Calculated properties

MnP-type ZrTe (Pnma) | PBE | net magnetic moment 0.00 μB/formula unit
L12 InMg3 | r²SCAN | magnetic moment 0.00 μB/formula unit
F5SbSn (Cc, No. 9) | r²SCAN | total magnetic moment per formula unit 0.00 μB
Te3Cl2 (tritellurium dichloride) (P21/c, No. 14) | r2SCAN+rVV10 | magnetic moment 0.00 μB/formula unit